First-principles data

Crystal; Space group; Theory; Result
PbCo(SeO₃)₂; P2₁, no. 4; r2SCAN+U; "unit cell volume 280.0 Å³; number of atoms in the cell 20; volume per atom 14.00 Å³"
Zr₂ZnAl; Pmmm, no. 47; DFT (r2SCAN); cell volume (4 atoms) 75.13 Å³
RuNi₂Si₄; R-3m, no. 166; DFT (PBEsol); conventional cell volume (hexagonal axes, 21 atoms) 278.1 Å³
Nb₂InB₂; Cmmm, no. 65; DFT (r2SCAN); "cell volume 138.2 Å³; number of atoms in the cell 10"
ordered LiTa₀.₅Nb₀.₅O₃; R-3, no. 148; DFT (PBE); "volume of the conventional unit cell (hexagonal axes) 325.7 Å³; number of atoms in the cell 30"
BeCuGaSe3; Cm; revPBE0+SOC; "volume of the unit cell 248.2 Å³; number of atoms in the cell 12"
LuAgMg3S5; Cm; HSEsol; unit cell volume (Z = 2) 369.2 Å³
In₃Al₂AsSb₄; Imm2, no. 44; PET-OMAD-S (machine-learned potential); "conventional cell volume 618.4 Å³; number of formula units Z 2"
V₂S₃; R-3c, no. 167; DFT (PBEsol); "unit cell volume (hexagonal axes, Z = 6) 449.0 Å³; volume per atom 14.97 Å³"
stannite-type Cu₂ZnSnS₄; -; DFT (PBEsol); unit cell volume (16 atoms) 311.1 Å³
WAl₃N₄; P-6m2, no. 187; MS2; "volume of the unit cell 71.03 Å³; number of atoms in the cell 8"
CsNC; Amm2, no. 38; DFT (PBEsol); "cell volume V 147.2 Å³; number of atoms in the cell 6"
K2Ni5P5; I4/m; r2SCAN+rVV10; unit cell volume (Z = 4) 900.5 Å³
La₃CuGeS₇; P6₃, no. 173; PET-OMat-S (machine-learned potential); cell volume V (Z = 2) 551.9 Å³
MgZn₃C₄N₈; R-3m, no. 166; BEEF-vdW; "volume of the conventional unit cell (hexagonal axes) 537.3 Å³; number of formula units Z 3"
CdHgSe₂; R3m, no. 160; PBE+D3(BJ); "unit cell volume (hexagonal axes) 349.2 Å³; number of formula units Z 3"
Mn₂Co₄TlGa; R-3m, no. 166; DFT (PBE); unit cell volume (hexagonal axes, Z = 3) 307.1 Å³
Pd; Fm-3m; MEAM (force field); "unit-cell volume 58.82 Å³; number of atoms in the cell 4"
CrReO₆; P4/mmm, no. 123; DFT (PBE); "unit-cell volume 101.8 Å³; number of atoms in the cell 8"
ZnIn₂SnN₄; Pm, no. 6; DFT (r2SCAN); "cell volume V 233.1 Å³; number of formula units Z 2; volume per atom 14.57 Å³"
In2O3; Pbcn; MACE-MPA-0+D3(BJ) (machine-learned potential); cell volume (Z = 4) 251.6 Å³
ZnCdAs4; P2/m; optPBE-vdW; unit cell volume (6 atoms) 133.1 Å³
CsOs₃O₉; P6/mmm, no. 191; DFT (r2SCAN); "unit-cell volume 172.8 Å³; number of atoms in the cell 13"
Li₈UP; Cmcm, no. 63; DFT (r2SCAN); "unit-cell volume 854.0 Å³; number of formula units Z 4"